Cs2TaCl6 [Fm-3m] / hybrid DFT (HSE06) / electronic contribution to the dielectric constant: 3.01 / refractive index n: 1.73 / refractive index anisotropy (Δn): 0.000 / below-gap reflectance: 0.072 / electronic dipole polarizability: 25.5 Å³ per formula unit
ThHSI [No. 160] / r²SCAN+rVV10 / mean Bader charge on thorium atoms: 2.28 e / mean Bader charge on hydrogen atoms: -0.60 e / mean Bader charge on sulfur atoms: -1.14 e / mean Bader charge on iodine atoms: -0.54 e
K2HF [R-3m] / DFT-PBEsol / electron effective mass m*: 0.56 m_e
Zr₂N₂Se [No. 194], Dy_Zr, in the growth that favours it most / r²SCAN with HSE06 band edges / defect formation energy with E_F halfway between the VBM and CBM: 0.66 eV
NiGeSe [No. 29] / DFT (r2SCAN) / Fermi-level density of states: 0.049 per eV per atom
GaSr₆N₅ [No. 193] / r²SCAN shifted to the HSE06 gap / theoretical blueshift of the absorption onset from the bandgap: 0.62 eV / energy at which direct absorption first reaches 10 per micrometre: 2.52 eV / absorption coefficient at 589 nm from direct transitions: 4.7 per μm / maximum theoretical PV efficiency for a 0.5-micrometer-thick absorber (direct absorption only): 16.1 %
R-3m HgIn(11-20) on P6322 BaAl2O4(0001) / r²SCAN+rVV10 / minimum atom–atom distance between film and substrate: 2.15 Å / interface dipole potential: 2.27 eV
LiBr₇ [No. 2] / r²SCAN+rVV10 / bulk modulus B_0: 13 GPa
SnZn₂Ca₆ [No. 71] / DFT (r2SCAN) / Fermi-level density of states: 0.51 per eV per atom
TiZnBaSe₄ [No. 125] / r²SCAN+rVV10 / 11 component of the elastic stiffness tensor in Voigt notation: 55.2 GPa / 12 component of the elastic stiffness tensor in Voigt notation: 17.1 GPa / 13 component of the elastic stiffness tensor in Voigt notation: 17.3 GPa / 33 component of the elastic stiffness tensor in Voigt notation: 73.4 GPa / 44 component of the elastic stiffness tensor in Voigt notation: 16.4 GPa / 66 component of the elastic stiffness tensor in Voigt notation: 13.1 GPa
NpLiNa₂S₄ [No. 10] / r²SCAN shifted to the HSE06 gap / refractive index in the long-wavelength limit: 2.45 / electronic contribution to the dielectric constant: 5.99 / real part of the complex refractive index at 589 nm: 3.63 / long-wavelength birefringence: 0.424 / Δn at 589 nm: 2.506 / energy at which direct absorption first reaches 1 per micrometre: 1.98 eV
SnTlLiTe₂ [No. 12] / r²SCAN+rVV10 / 5s orbital population per Te atom (occupied states): 1.7 / normalized first moment of the occupied Te 5s projected density of states about the VBM: -10.86 eV / 5p orbital population per Te atom (occupied states): 4.6 / normalized first moment of the occupied Te 5p projected density of states about the VBM: -2.11 eV
Rh₄MgLa₂P₃ [No. 115] / DFT (r2SCAN) / V_zz at the La nucleus: 5.80 ×10²¹ V/m² / asymmetry parameter of the electric field gradient at La: 0.26 / magnitude of e²qQ/h at the La site: 28.9 MHz / highest zero-field quadrupole resonance frequency of the La nuclei: 6.15 MHz / V_zz at the Mg nucleus: -0.14 ×10²¹ V/m² / asymmetry parameter of the electric field gradient at Mg: 0.00
LaIr₂/GaN(10-10) / r²SCAN with HSE06 band edges (remark: this method failed its lab check) / E_c − E_F at the interface: 1.51 eV / E_F − E_v at the interface: 1.64 eV
Zn₃NiSr [No. 63] / DFT (r2SCAN) / Drude plasma energy ħΩ_p: 3.94 eV / root mean square (RMS) electron velocity on the Fermi surface: 4.77 ×10⁵ m/s / ρ·λ: 16.7 ×10⁻¹⁶ Ω m² / minimum plasma energy ħω_p: 3.33 eV / ω_p,max: 4.39 eV / ρλ along the most favorable axis: 13.8 ×10⁻¹⁶ Ω m²
Y₂La₃SrTe₆ [No. 12] / r²SCAN+rVV10 / V_zz at the Sr nucleus: 0.82 ×10²¹ V/m² / asymmetry parameter of the electric field gradient at Sr: 0.25 / magnitude of e²qQ/h at the Sr site: 6.01 MHz / highest zero-field quadrupole resonance frequency of the Sr nuclei: 0.997 MHz / V_zz at the Y nucleus: -0.67 ×10²¹ V/m² / asymmetry parameter of the electric field gradient at Y: 0.06